| compound | space group | functional | remark | result |
|---|---|---|---|---|
| Cu₂Ga₂O₅ | R3m | PBEsol+U | another spin order may be lower | net moment 2.00 μB per formula unit |
| K₂Ac₂IrO₇ | R3̄c | DFT (r2SCAN) | - | magnetic moment 0.00 μB/formula unit |
| V₃Fe₅Zn₂ | P4/nmm | DFT (r2SCAN) | the magnetic order is undecided | magnetic moment 0.00 μB per formula unit |
| cesium hexabromotungstate(IV) | I4/mmm | r2SCAN+rVV10 | - | total magnetic moment per formula unit 0.00 μB |